Computed values

I4/mcm Mo5Si3(101) on Pm-3m Pd3Sn(111)
functional: r²SCAN+rVV10
interfacial work of separation: 3.35 J/m²
shortest film–substrate distance: 2.41 angstrom
junction contact potential: -0.24 eV